DFT results

With r2SCAN meta-GGA, we obtain for LiPaAsO (No. 129) a number of electrons in occupied 4p states per As atom of 4.0, a DOS-weighted average of E − E_F over occupied As 4p states of -2.81 eV, a number of electrons in occupied 2p states per O atom of 4.6 and a DOS-weighted average of E − E_F over occupied O 2p states of -6.43 eV.
With r2SCAN+rVV10, we obtain for C13H9ClN4OS (No. 2) a number of electrons in occupied 2p states per C atom of 2.6, a centre of gravity of the occupied C 2p states with respect to the top of the valence band of -5.06 eV, a number of electrons in occupied 1s states per H atom of 0.7, a centre of gravity of the occupied H 1s states with respect to the top of the valence band of -5.81 eV, a number of electrons in occupied 2p states per O atom of 4.0 and a centre of gravity of the occupied O 2p states with respect to the top of the valence band of -6.14 eV.
Calculations on LaHgO2Br (No. 11) with r2SCAN meta-GGA yield a number of electrons in occupied 5d states per La atom of 1.1, a centre of gravity of the occupied La 5d states with respect to the top of the valence band of -2.28 eV, a number of electrons in occupied 4f states per La atom of 0.2, a centre of gravity of the occupied La 4f states with respect to the top of the valence band of -1.35 eV, a number of electrons in occupied 5d states per Hg atom of 9.7 and a centre of gravity of the occupied Hg 5d states with respect to the top of the valence band of -5.75 eV.
Calculations on Ti6IrSn (No. 38) with r2SCAN meta-GGA yield a number of electrons in occupied 5p states per Sn atom of 3.3 and a DOS-weighted average of E − E_F over occupied Sn 5p states of -3.16 eV.
Calculations on HfZr2Co (No. 63) with r2SCAN meta-GGA yield a number of electrons in occupied 5d states per Hf atom of 3.0, a DOS-weighted average of E − E_F over occupied Hf 5d states of -1.71 eV, a number of electrons in occupied 4d states per Zr atom of 3.2, a DOS-weighted average of E − E_F over occupied Zr 4d states of -1.65 eV, a number of electrons in occupied 3d states per Co atom of 7.8 and a DOS-weighted average of E − E_F over occupied Co 3d states of -2.18 eV.
With r2SCAN+rVV10, we obtain for Tl3ScSb2S6 (No. 12) a number of electrons in occupied 6s states per Tl atom of 1.9, a centre of gravity of the occupied Tl 6s states with respect to the top of the valence band of -4.67 eV, a number of electrons in occupied 6p states per Tl atom of 1.0, a number of electrons in occupied 3d states per Sc atom of 1.6, a number of electrons in occupied 5s states per Sb atom of 1.9 and a centre of gravity of the occupied Sb 5s states with respect to the top of the valence band of -7.96 eV.
Calculations on CoPd12Sn3 (No. 123) with r2SCAN meta-GGA yield a number of electrons in occupied 5p states per Sn atom of 2.4 and a DOS-weighted average of E − E_F over occupied Sn 5p states of -4.27 eV.
With r2SCAN+rVV10, we obtain for Li(N2H4)2(BH4) (Pca21) a number of electrons in occupied 2p states per B atom of 2.8, a centre of gravity of the occupied B 2p states with respect to the top of the valence band of -0.84 eV, a number of electrons in occupied 2p states per N atom of 3.9, a centre of gravity of the occupied N 2p states with respect to the top of the valence band of -3.92 eV, a number of electrons in occupied 1s states per H atom of 0.6 and a centre of gravity of the occupied H 1s states with respect to the top of the valence band of -3.68 eV.
Calculations on ScHf4C3N2 (R-3m) with r2SCAN meta-GGA yield a number of electrons in occupied 3d states per Sc atom of 1.4, a DOS-weighted average of E − E_F over occupied Sc 3d states of -4.20 eV, a number of electrons in occupied 5d states per Hf atom of 2.6, a DOS-weighted average of E − E_F over occupied Hf 5d states of -4.13 eV, a number of electrons in occupied 2p states per C atom of 3.4 and a DOS-weighted average of E − E_F over occupied C 2p states of -3.38 eV.
With r2SCAN meta-GGA, we obtain for AgZrF5 (No. 71) a number of electrons in occupied 4d states per Ag atom of 9.9, a centre of gravity of the occupied Ag 4d states with respect to the top of the valence band of -0.81 eV, a number of electrons in occupied 4d states per Zr atom of 1.5, a centre of gravity of the occupied Zr 4d states with respect to the top of the valence band of -5.47 eV, a number of electrons in occupied 2p states per F atom of 5.6 and a centre of gravity of the occupied F 2p states with respect to the top of the valence band of -4.50 eV.
With r2SCAN meta-GGA, we obtain for HfIr4Zn2Sn (No. 123) a number of electrons in occupied 5d states per Hf atom of 3.1, a DOS-weighted average of E − E_F over occupied Hf 5d states of -3.59 eV, a number of electrons in occupied 5d states per Ir atom of 8.3, a DOS-weighted average of E − E_F over occupied Ir 5d states of -2.96 eV, a number of electrons in occupied 3d states per Zn atom of 10 and a DOS-weighted average of E − E_F over occupied Zn 3d states of -7.49 eV.
With r2SCAN+U, we obtain for SrAmHfTiO6 (No. 216) a number of electrons in occupied 6d states per Am atom of 0.9, a DOS-weighted average of E − E_F over occupied Am 6d states of -5.63 eV, a number of electrons in occupied 5f states per Am atom of 6.8, a DOS-weighted average of E − E_F over occupied Am 5f states of -0.32 eV, a number of electrons in occupied 5d states per Hf atom of 1.8 and a DOS-weighted average of E − E_F over occupied Hf 5d states of -6.34 eV.
Calculations on NaBa3IrO6 (No. 167) with r2SCAN meta-GGA yield a number of electrons in occupied 5p states per Ba atom of 5.8, a centre of gravity of the occupied Ba 5p states with respect to the top of the valence band of -12.00 eV, a number of electrons in occupied 5d states per Ir atom of 6.3, a centre of gravity of the occupied Ir 5d states with respect to the top of the valence band of -4.36 eV, a number of electrons in occupied 2p states per O atom of 5.1 and a centre of gravity of the occupied O 2p states with respect to the top of the valence band of -3.01 eV.
With r2SCAN meta-GGA, we obtain for ScHfIn6 (P4/mmm) a number of electrons in occupied 3d states per Sc atom of 2.0, a DOS-weighted average of E − E_F over occupied Sc 3d states of -1.92 eV, a number of electrons in occupied 5d states per Hf atom of 3.2, a DOS-weighted average of E − E_F over occupied Hf 5d states of -2.38 eV, a number of electrons in occupied 5s states per In atom of 1.1 and a DOS-weighted average of E − E_F over occupied In 5s states of -5.90 eV.
With r2SCAN meta-GGA, we obtain for Ag2AuF8 (C2/m) a number of electrons in occupied 4d states per Ag atom of 9.4, a DOS-weighted average of E − E_F over occupied Ag 4d states of -2.11 eV, a number of electrons in occupied 5d states per Au atom of 8.1, a DOS-weighted average of E − E_F over occupied Au 5d states of -5.59 eV, a number of electrons in occupied 2p states per F atom of 5.6 and a DOS-weighted average of E − E_F over occupied F 2p states of -3.65 eV.
Calculations on strontium nitride (Sr3N2) (No. 206) with r2SCAN meta-GGA yield a number of electrons in occupied 2p states per N atom of 4.8 and a centre of gravity of the occupied N 2p states with respect to the top of the valence band of -0.61 eV.
With r2SCAN meta-GGA, we obtain for Mg2FeRh4Sn (No. 123) a number of electrons in occupied 3d states per Fe atom of 6.3, a DOS-weighted average of E − E_F over occupied Fe 3d states of -3.91 eV, a number of electrons in occupied 4d states per Rh atom of 8.6, a DOS-weighted average of E − E_F over occupied Rh 4d states of -2.49 eV, a number of electrons in occupied 5s states per Sn atom of 1.4 and a DOS-weighted average of E − E_F over occupied Sn 5s states of -8.60 eV.
With r2SCAN+U, we obtain for Ba2Np2O7 (No. 74) a number of electrons in occupied 2p states per O atom of 4.8 and a centre of gravity of the occupied O 2p states with respect to the top of the valence band of -3.23 eV.
With r2SCAN+U+rVV10, we obtain for CsK2MnBr5 (No. 140) a number of electrons in occupied 4p states per Br atom of 5.7 and a centre of gravity of the occupied Br 4p states with respect to the top of the valence band of -1.51 eV.
With r2SCAN+rVV10, we obtain for LiBaSbSe3 (No. 55) a number of electrons in occupied 5p states per Ba atom of 6.0, a centre of gravity of the occupied Ba 5p states with respect to the top of the valence band of -12.31 eV, a number of electrons in occupied 5s states per Sb atom of 1.8, a centre of gravity of the occupied Sb 5s states with respect to the top of the valence band of -8.33 eV, a number of electrons in occupied 5p states per Sb atom of 2.7 and a number of electrons in occupied 4p states per Se atom of 5.0.
Calculations on MgNi2AsO6 (No. 1) with r2SCAN+U yield a number of electrons in occupied 3d states per Ni atom of 8.1, a centre of gravity of the occupied Ni 3d states with respect to the top of the valence band of -3.12 eV, a number of electrons in occupied 4s states per As atom of 0.7, a centre of gravity of the occupied As 4s states with respect to the top of the valence band of -9.94 eV, a number of electrons in occupied 4p states per As atom of 1.1 and a centre of gravity of the occupied As 4p states with respect to the top of the valence band of -6.09 eV.
Calculations on SrLaAu10 (No. 47) with r2SCAN meta-GGA yield a number of electrons in occupied 5d states per La atom of 2.1, a DOS-weighted average of E − E_F over occupied La 5d states of -3.29 eV, a number of electrons in occupied 4f states per La atom of 0.2, a DOS-weighted average of E − E_F over occupied La 4f states of -2.83 eV, a number of electrons in occupied 5d states per Au atom of 9.7 and a DOS-weighted average of E − E_F over occupied Au 5d states of -4.70 eV.
Calculations on Ti2FeNiPt2Ga2 (No. 115) with r2SCAN meta-GGA yield a number of electrons in occupied 3d states per Ti atom of 2.9, a DOS-weighted average of E − E_F over occupied Ti 3d states of -2.69 eV, a number of electrons in occupied 3d states per Fe atom of 6.9, a DOS-weighted average of E − E_F over occupied Fe 3d states of -2.03 eV, a number of electrons in occupied 3d states per Ni atom of 8.9 and a DOS-weighted average of E − E_F over occupied Ni 3d states of -1.90 eV.
With r2SCAN meta-GGA, we obtain for Sr4Al6WO16 (I-43m) a number of electrons in occupied 3p states per Al atom of 0.7, a centre of gravity of the occupied Al 3p states with respect to the top of the valence band of -2.86 eV, a number of electrons in occupied 5d states per W atom of 3.2, a centre of gravity of the occupied W 5d states with respect to the top of the valence band of -4.21 eV, a number of electrons in occupied 2p states per O atom of 5.2 and a centre of gravity of the occupied O 2p states with respect to the top of the valence band of -2.09 eV.